First-principles data

Experimentally, NaMgF3 (orthorhombic perovskite, Pnma) has a bulk modulus of 75.7 GPa (single crystal, 298 K, adiabatic). cubic sodium magnesium fluoride was studied in r2SCAN, where its slope of Eg versus pressure equals 62.7 meV/GPa, its computed hydrostatic deformation potential of the gap (dE_g/dlnV) equals -4.97 eV, its computed derivative of the smallest direct gap with respect to ln V equals -5.28 eV and its bulk modulus −V(∂P/∂V) equals 79.2 GPa.
Cu2Ga2Sr in I4/mmm, #139 was studied in r2SCAN, where its average Sr Bader charge equals 1.37 e, its average Cu Bader charge equals -0.58 e and its average Ga Bader charge equals -0.10 e.
ErCoSi in P4/nmm was studied in SevenNet-0 (machine-learned potential), where its lowest optical-branch frequency at the BZ center (negative for an imaginary mode) equals 77.27 cm⁻¹.
Within PBEsol, Al3Ge2In3Ni in P-62m, #189 is found to have a N(E) within ~0.2 eV of EF of 0.334 states/eV per atom, a polycrystalline shear modulus in the Voigt-Reuss-Hill approximation of 28.22 GPa, a modulus of elasticity (Hill average) of 75.41 GPa, a c11 of 108.8 GPa, a c12 of 70.30 GPa and a c13 of 51.20 GPa.
Within r2SCAN, Sr2RhTaO6 in Fm-3m is found to have a rigidity modulus of 97.8 GPa, a tensile modulus of 250 GPa, a negative ratio of transverse to axial strain of 0.28, a crystallographic density Dx of 7.33 g/cm^3, a bulk modulus −V(∂P/∂V) of 189 GPa and a universal anisotropy index (5G_V/GR + KV/KR − 6) of 0.62.
Within r²SCAN+rVV10, Cl12Cs4GeSb2 in R-3m, #166 is found to have a centroid of the occupied Sb 5s PDOS (E_VBM = 0) of -8.25 eV, a number of electrons in occupied 5p states per Sb atom of 2.0, a number of electrons in occupied 3p states per Cl atom of 5.5 and a centroid of the occupied Cl 3p PDOS (E_VBM = 0) of -3.42 eV.
Within LDA, BaCaTe2 in P4/mmm is found to have a formation enthalpy of -1.65 eV/atom.
Within PET-OMAD-S (machine-learned potential), MoNb4Ta in Cmmm, #65 (+1% [100] uniaxial strain) is found to have a lowest optical-branch frequency at the BZ center (negative for an imaginary mode) of 107.8 cm⁻¹.